First-principles data

We ran r2SCAN on FeNi12Si3 (P4/mmm) and found that its convex hull distance ΔE_hull is 12 meV/atom, its energy of cohesion is 5.00 eV atom⁻¹, its total density of states (TDOS) at E_F is 0.51 per eV per atom, its bare electronic specific heat coefficient γ is 19.4 mJ/(mol K²) and its mass per unit volume is 8.33 g/cm^3.